{"compound": "Ni9TiHf2", "space_group": "P4/mmm", "method": "r2SCAN", "energy above the hull (EAH) [meV/atom]": 33, "cohesive energy per atom [eV per atom]": 5.40, "total DOS at the Fermi energy [per eV per atom]": 0.16, "Sommerfeld parameter γ from the bare DOS at EF [mJ/(mol K²)]": 4.6, "theoretical density [g/cm3]": 10.58, "ΔEf with SOC [eV per atom]": -0.462}
{"compound": "CoMg2La6N", "space_group": "I4/m", "method": "r2SCAN", "energy above the hull (EAH) [meV/atom]": 99, "cohesive energy per atom [eV per atom]": 3.95, "total DOS at the Fermi energy [per eV per atom]": 1.08, "Sommerfeld parameter γ from the bare DOS at EF [mJ/(mol K²)]": 25.5, "theoretical density [g/cm3]": 5.26}
{"compound": "In4Pt3Ba", "space_group": "R-3m", "method": "r2SCAN", "energy above the hull (EAH) [meV/atom]": 104, "cohesive energy per atom [eV per atom]": 4.22, "total DOS at the Fermi energy [per eV per atom]": 0.44, "Sommerfeld parameter γ from the bare DOS at EF [mJ/(mol K²)]": 8.24, "theoretical density [g/cm3]": 9.74, "ΔEf with SOC [eV per atom]": -0.599}
{"compound": "TaNiGe", "space_group": "Pnma", "method": "r2SCAN", "energy above the hull (EAH) [meV/atom]": 0.0, "cohesive energy per atom [eV per atom]": 5.95, "total DOS at the Fermi energy [per eV per atom]": 0.45, "Sommerfeld parameter γ from the bare DOS at EF [mJ/(mol K²)]": 3.18, "theoretical density [g/cm3]": 12.37, "ΔEf with SOC [eV per atom]": -0.449}
{"compound": "ZnSr4Si3", "space_group": "Pmm2", "method": "r2SCAN", "energy above the hull (EAH) [meV/atom]": 51, "cohesive energy per atom [eV per atom]": 3.29, "total DOS at the Fermi energy [per eV per atom]": 0.34, "Sommerfeld parameter γ from the bare DOS at EF [mJ/(mol K²)]": 6.48, "theoretical density [g/cm3]": 3.60}
{"compound": "Ca2Au3InGa4", "space_group": "P-4m2", "method": "r2SCAN", "energy above the hull (EAH) [meV/atom]": 16, "cohesive energy per atom [eV per atom]": 3.39, "total DOS at the Fermi energy [per eV per atom]": 0.38, "Sommerfeld parameter γ from the bare DOS at EF [mJ/(mol K²)]": 8.9, "theoretical density [g/cm3]": 8.52, "ΔEf with SOC [eV per atom]": -0.587}
{"compound": "AlGa2Pt2NiTi3", "space_group": "Amm2", "method": "r2SCAN", "energy above the hull (EAH) [meV/atom]": 0.0, "cohesive energy per atom [eV per atom]": 5.20, "total DOS at the Fermi energy [per eV per atom]": 0.23, "Sommerfeld parameter γ from the bare DOS at EF [mJ/(mol K²)]": 4.77, "theoretical density [g/cm3]": 9.39, "ΔEf with SOC [eV per atom]": -0.825}
{"compound": "Bi8Rh8O27", "space_group": "R3m", "method": "r2SCAN", "energy above the hull (EAH) [meV/atom]": 5, "cohesive energy per atom [eV per atom]": 4.34, "total DOS at the Fermi energy [per eV per atom]": 0.42, "Sommerfeld parameter γ from the bare DOS at EF [mJ/(mol K²)]": 42.6, "theoretical density [g/cm3]": 9.13, "ΔEf with SOC [eV per atom]": -1.044}
{"compound": "BiGaBa", "space_group": "P63mc", "method": "r²SCAN+rVV10", "energy above the hull (EAH) [meV/atom]": 103, "cohesive energy per atom [eV per atom]": 3.30, "total DOS at the Fermi energy [per eV per atom]": 0.08, "Sommerfeld parameter γ from the bare DOS at EF [mJ/(mol K²)]": 0.57, "theoretical density [g/cm3]": 6.84, "ΔEf with SOC [eV per atom]": -0.685}
{"compound": "ordered ZrFeIrGa0.5Al0.5", "space_group": "P-4m2", "method": "r2SCAN", "energy above the hull (EAH) [meV/atom]": 146, "cohesive energy per atom [eV per atom]": 5.76, "total DOS at the Fermi energy [per eV per atom]": 0.36, "Sommerfeld parameter γ from the bare DOS at EF [mJ/(mol K²)]": 3.40, "theoretical density [g/cm3]": 10.43, "ΔEf with SOC [eV per atom]": -0.581}
{"compound": "CrNiRhIr", "space_group": "Pmm2", "method": "r2SCAN", "energy above the hull (EAH) [meV/atom]": 77, "cohesive energy per atom [eV per atom]": 5.25, "total DOS at the Fermi energy [per eV per atom]": 0.95, "Sommerfeld parameter γ from the bare DOS at EF [mJ/(mol K²)]": 8.96, "theoretical density [g/cm3]": 13.06, "ΔEf with SOC [eV per atom]": -0.081}
{"compound": "CrMn2GeSe6", "space_group": "R3", "method": "r2SCAN", "energy above the hull (EAH) [meV/atom]": 108, "cohesive energy per atom [eV per atom]": 3.49, "total DOS at the Fermi energy [per eV per atom]": 0.26, "Sommerfeld parameter γ from the bare DOS at EF [mJ/(mol K²)]": 6.1, "theoretical density [g/cm3]": 5.54}
{"compound": "SrPF", "space_group": "Cmcm", "method": "r2SCAN", "energy above the hull (EAH) [meV/atom]": 26, "cohesive energy per atom [eV per atom]": 4.59, "total DOS at the Fermi energy [per eV per atom]": 0.14, "Sommerfeld parameter γ from the bare DOS at EF [mJ/(mol K²)]": 0.96, "theoretical density [g/cm3]": 3.97}
{"compound": "Sn6CuSr2", "space_group": "Amm2", "method": "r2SCAN", "energy above the hull (EAH) [meV/atom]": 38, "cohesive energy per atom [eV per atom]": 3.38, "total DOS at the Fermi energy [per eV per atom]": 0.36, "Sommerfeld parameter γ from the bare DOS at EF [mJ/(mol K²)]": 7.65, "theoretical density [g/cm3]": 6.18, "ΔEf with SOC [eV per atom]": -0.371}
{"compound": "C10H4AgN2S8", "space_group": "Pnnm", "method": "r²SCAN+rVV10", "energy above the hull (EAH) [meV/atom]": 404, "cohesive energy per atom [eV per atom]": 4.65, "total DOS at the Fermi energy [per eV per atom]": 0.07, "Sommerfeld parameter γ from the bare DOS at EF [mJ/(mol K²)]": 4.2, "theoretical density [g/cm3]": 2.36}
{"compound": "InCo2La6", "space_group": "Immm", "method": "r2SCAN", "energy above the hull (EAH) [meV/atom]": 43, "cohesive energy per atom [eV per atom]": 4.11, "total DOS at the Fermi energy [per eV per atom]": 1.03, "Sommerfeld parameter γ from the bare DOS at EF [mJ/(mol K²)]": 21.96, "theoretical density [g/cm3]": 6.75}